tetragonal CaAg₂Sn (space group P4/mmm) by vdW-DF3-opt2 (remark: doubtful) -> Fermi-surface average of vF 8.399 10⁵ m/s
orthorhombic MgZr₃ (space group Pmm2) by rev-vdW-DF2 -> Fermi-surface average of vF 2.066 10⁵ m/s
cubic Ti₃Sn (space group Pm-3m), ε_biax = -1.2% in the (110) plane by WC (remark: doubtful) -> Fermi-surface average of vF 1.863 10⁵ m/s
hexagonal chromium(II) selenide (CrSe) (space group P6₃/mmc) by MS0 (remark: doubtful) -> Fermi-surface average of vF 3.488 10⁵ m/s
monoclinic Ti₂SiGe (space group P2/m) by vdW-DF2 (remark: doubtful) -> Fermi-surface average of vF 3.004 10⁵ m/s
tetragonal TaNbPd₂ (space group P4/mmm) by HSE12s (remark: doubtful) -> Fermi-surface average of vF 5.205 10⁵ m/s
L12 PtCu₃, ε_biax = +1% in the (110) plane by TM (remark: doubtful) -> Fermi-surface average of vF 5.110 10⁵ m/s